Computed values

trigonal Ba₃N₈O₆P₆ (P-3), Mn-for-Ba substitution, crystallographic site 2d, x/a = 1/3, y/b = 2/3, z/c = 0.11 by r2SCAN with HSE06 band edges (remark: further charges may be stable) => unpaired-spin count for q = 0 5, unpaired-spin count for q = -1 4, unpaired-spin count for q = -3 0.00
tetragonal Be₂GeP₄Si (I-4), Si vacancy defect by r2SCAN with HSE06 band edges => unpaired-spin count for q = +2 0.00, unpaired-spin count for q = +1 1, unpaired-spin count for q = 0 0.00
wurtzite-stannite Ag₂HgSe₄Sn, Ni-for-Sn substitution by r2SCAN+rVV10 with HSE06 band edges => unpaired-spin count for q = 0 2
tetragonal Cs₃H₅Zn (I4/mcm), Cs vacancy defect, Wyck. 8h, x/a = 0.18, y/b = 0.68, z/c = 0 by r2SCAN with HSE06 band edges (remark: further charges may be stable) => unpaired-spin count for q = 0 1, unpaired-spin count for q = -1 0.00
CuMg2GaSe4 (I-42m), Cu on Mg's site by r2SCAN with HSE06 band edges => unpaired-spin count for q = 0 1, unpaired-spin count for q = -1 0.00
triclinic ordered Ga₀.₅Al₁.₅O₃ (P-1), Ga vacancy defect by r2SCAN with HSE06 band edges (remark: further charges may be stable) => unpaired-spin count for q = -3 0.00
orthorhombic LaP₆Si₂ (Cmc2₁), La vacancy defect, on the 4a site, fractional coordinates 0, 0.31, 0.98 by r2SCAN with HSE06 band edges (remark: further charges may be stable) => unpaired-spin count for q = 0 1, unpaired-spin count for q = -3 0.00
tetragonal AgAlCd₂Te₄ (I-42m), Cr-for-Al substitution by r2SCAN+rVV10 with HSE06 band edges => unpaired-spin count for q = +1 2, unpaired-spin count for q = 0 3, unpaired-spin count for q = -1 4
scheelite CaO₄W, Ca antisite on the W site by r2SCAN with HSE06 band edges (remark: further charges may be stable) => unpaired-spin count for q = -4 0.00
LiNbO3-type MgO₃Ti, Al-for-Mg substitution by r2SCAN with HSE06 band edges (remark: further charges may be stable) => unpaired-spin count for q = +1 0.00, unpaired-spin count for q = 0 1
rhombohedral CCdN₂ (R-3m), Cd antisite on the N site by r2SCAN with HSE06 band edges (remark: further charges may be stable) => unpaired-spin count for q = +3 0.00, unpaired-spin count for q = +1 0.00, unpaired-spin count for q = 0 1, unpaired-spin count for q = -1 0.00, unpaired-spin count for q = -3 0.00
defect chalcopyrite Ga₂S₄Zn, S self-interstitial by r2SCAN with HSE06 band edges => unpaired-spin count for q = +2 0.00, unpaired-spin count for q = +1 1, unpaired-spin count for q = 0 0.00, unpaired-spin count for q = -2 0.00